Calculated properties

| Formula | Symmetry | System | Theory | Result |
|---|---|---|---|---|
| Y₂NiZnC | P4/mmm, #123 | - | PBEsol | lowest optical phonon at the zone centre (negative if imaginary) 64.16 cm⁻¹; resistivity from phonons at 300 K (in the basal plane) 43.53 μΩ cm; resistivity from phonons at 300 K (along c) 25.94 μΩ cm; electron-phonon coupling constant λ 0.442; electrons' mean free path at 300 K 3.886 nm |
| chalcopyrite ZnSnAs2 | I-42d | +1% biaxial strain in the (001) plane | LDA | lowest optical phonon at the zone centre (negative if imaginary) 63.87 cm⁻¹ |
| In4Al2As3Sb3 | P3m1 | - | r²SCAN | lowest optical phonon at the zone centre (negative if imaginary) 25.79 cm⁻¹; mean lattice thermal conductivity at 300 K 9.757 W/(m K); lattice thermal conductivity across the c axis at 300 K 11.48 W/(m K); mean lattice thermal conductivity at 300 K with a single isotope of each element 9.787 W/(m K) |
| 4Hb-TaS₂ | - | -2.25% biaxial strain in the (11-20) plane, other dimensions held | rVV10 | lowest optical phonon at the zone centre (negative if imaginary) 23.18 cm⁻¹ |